Simulation summary

crystal  space group  method  remark  result
Pb$_4$Sn$_4$S$_4$TeSe$_3$  Cm  r2SCAN  doubtful: the cells may differ in a second way, such as a distortion that only some of them made, so their differences needn't come from the stated change  volume of the unit cell 899.7 Å³; number of formula units Z 2
Cd3SnSe2Te2  R3m  PBEsol  -  volume of the unit cell (hexagonal axes) 612.5 Å³; number of formula units Z 3